First-principles data

BaZn₂Ti₂O₇ in Imm2, no. 44 by r²SCAN → Ba 5p PDOS per atom integrated over occupied states 5.9, Ba 5p-band center vs. VBM (occupied states) -10.81 eV, Zn 3d PDOS per atom integrated over occupied states 9.9, Zn 3d-band center vs. VBM (occupied states) -4.75 eV, Ti 3d PDOS per atom integrated over occupied states 2.0, Ti 3d-band center vs. VBM (occupied states) -3.35 eV
MgPb₃S₂SeTe in I4mm, no. 107, +1.6% strain applied along the [110] axis by HSE06 → theoretical bandgap energy 1.11 eV
MgTeO4 in Cmmm by HSE06 → theoretical minimum vertical gap between the valence and conduction bands 2.77 eV, theoretical fundamental gap including spin–orbit effects 2.78 eV, theoretical direct band gap with SOC 2.78 eV
FrKTe in Pnma, no. 62 by r2SCAN+rVV10 → average Bader charge of Fr 0.72 e, average Bader charge of K 0.77 e, average Bader charge of Te -1.49 e
Rb3NaCe3Se8 in R-3m by r2SCAN+rVV10 → formation energy per atom -1.69 eV atom⁻¹
BaSb₂P in C2/m, no. 12, neutral Sb_P, 32-atom cell, chemical potentials of the pure elements by PET-OMAD-S+D3(BJ) (machine-learned potential) → formation enthalpy 0.24 eV
Fe3Ru5 in P2/m by PBEsol → volume 12.3 A^3/atom
Li10Zn4O9 in P42/nmc by PBE0 → theoretical bandgap energy 4.88 eV
Ba₂Cd(BO₃)₂ in C2/m, no. 12, (001)-oriented surface, outermost layer Ba, subsurface 2 O by r²SCAN → mean tensile surface stress (τ11 + τ22)/2 0.2 N/m
ordered SrTe₀.₈S₀.₂ in I4/mmm, no. 139, electrons as charge carriers by HSE06+SOC → thermopower S with 1e+18 carriers/cm³ at 600 K -563 uV/K, thermopower S with 1e+19 carriers/cm³ at 600 K -367 uV/K, thermopower S with 1e+20 carriers/cm³ at 600 K -182 uV/K, thermopower S with 1e+21 carriers/cm³ at 600 K -52 uV/K
LaTaO₄ (lanthanum tantalate) in I4₁/a, no. 88, at 5 GPa by r²SCAN (remark: doubtful) → harmonic mean of the directional hole effective masses 2.209 mₑ
TlF in Pbcm, electrons by r2SCAN+SOC → thermopower S with 1e+18 carriers/cm³ at 300 K -496 uV/K, thermopower S with 1e+19 carriers/cm³ at 300 K -300 uV/K, thermopower S with 1e+20 carriers/cm³ at 300 K -127 uV/K, thermopower S with 1e+21 carriers/cm³ at 300 K -30 uV/K
CoPt in Pmma, no. 51, (101)-oriented surface, outermost layer Co, subsurface Pt by r²SCAN → mean tensile surface stress (τ11 + τ22)/2 0.9 N/m
AlCrW2O8 in P2/c by r2SCAN+U → magnetic moment per atom 0.00 μB per atom
aragonite calcium carbonate in Pnma, no. 62, V_O, Wyckoff 8d, x = 0.09, y = 0.03, z = 0.82 by r2SCAN with HSE06 band edges → (2−/−) defect level above the top of the valence band 5.38 eV, (2−/−) defect level below the bottom of the conduction band 0.84 eV
La(CN₂)F in P2₁/m, no. 11 by r2SCAN+SOC → SOC-induced valence-band spin splitting 0.00 meV, valence-band spin-splitting constant 0.00 eV Å, conduction-band spin splitting 0.00 meV, spin-splitting parameter α of the conduction band 0.00 eV Å
LaY₂Ni₉ in R3̄m, no. 166 by r2SCAN+SOC → μ₀M_spin 0.11 T
CaZn₃O₄ in Cm, no. 8, Hᵢ, growth conditions most conducive to defect formation by r2SCAN with HSE06 band edges → defect formation energy with EF halfway between the VBM and CBM -0.10 eV
HfSHBr in R3m, sheet, 2 layers by LDA → harmonic mean of the directional hole effective masses 0.589 mₑ
La₄CuIn₁₂ in Im3̄m, no. 229 by r²SCAN → theoretical bandgap energy 0.00 eV
Na₂PdClBr₃ in Amm2, no. 38 by LDA → volume 24.4 A^3/atom
trigonal SiO₂(101̄0) grown on BiGaO₃(100), lattice match 2 by r2SCAN+rVV10 → shortest film–substrate distance 1.63 angstrom
Y₅ScRh₆ in Cmmm, no. 65 by r²SCAN → Y-4d N(EF) per eV per Y atom 0.27, Sc-3d N(EF) per eV per Sc atom 0.29, Rh-4d N(EF) per eV per Rh atom 0.38
NaLiTe in Pnma, no. 62 by r2SCAN+rVV10 → ρ_calc 3.62 g/cm3, E_hull (compound itself excluded from the hull) -25 meV atom⁻¹, cohesive energy per atom 2.92 eV atom⁻¹